First-principles data

1. FO5PbSeV in Pbca: revPBE unit cell volume (Z = 8) 1212 Å³
2. bromotrifluoromethane (CBrF3) in Cmc21: rev-vdW-DF2 unit-cell volume (Z = 4) 344.5 Å³
3. NbRuMo4 in Cmmm: SevenNet-0 (machine-learned potential) volume of the conventional unit cell 191.2 Å³, number of atoms in the cell 12
4. PbSbSe2I in C2/m: PET-MAD-S 1.6+D3(BJ) (machine-learned potential) cell volume (Z = 4) 652.7 Å³
5. AsHg3IO4 in P21: HSE06+D3 conventional cell volume 311.6 Å³, number of atoms in the cell 18
6. In3PAsSb in Imm2: DFT-PBE unit-cell volume 368.5 Å³, number of atoms in the cell 12, volume per atom 30.71 Å³
7. Al4As4CdS in R3m: r2SCAN+rVV10 volume of the conventional unit cell (hexagonal axes, 30 atoms) 692.1 Å³
8. Hg4Mg3S5Se2 in R3m: PET-OMAD-S (machine-learned potential) unit-cell volume (hexagonal axes) 1054 Å³, number of formula units Z 3